Simulation summary

Formula, Space group, Theory, Result
TiAgAu, I4mm, AM05, volume of the unit cell 98.08 Å³; number of atoms in the cell 6
WSeTe, P-6m2, PET-MAD-S 1.6+D3(BJ) (machine-learned potential), volume of the unit cell 138.2 Å³; number of atoms in the cell 6
Ni3AuZn2, P4/mmm, DFT (r2SCAN), volume of the unit cell (6 atoms) 74.27 Å³
La4GeTeS2, P2/m, r²SCAN+rVV10, volume of the unit cell 229.9 Å³; number of atoms in the cell 8
Co3Ga2Ge2, C2/m, PET-OMat-S (machine-learned potential), volume of the unit cell 187.7 Å³; number of formula units Z 2
GaTe, P6_3/mmc, DFT (r2SCAN), volume of the unit cell (8 atoms) 255.3 Å³
W3Ir, Pm-3n, vdW-DF-C09, volume of the unit cell 123.9 Å³; number of formula units Z 2
CuSb3(PO4)6, R3, DFT (r2SCAN), volume of the unit cell (hexagonal axes) 1309 Å³; number of formula units Z 3; volume per atom 12.83 Å³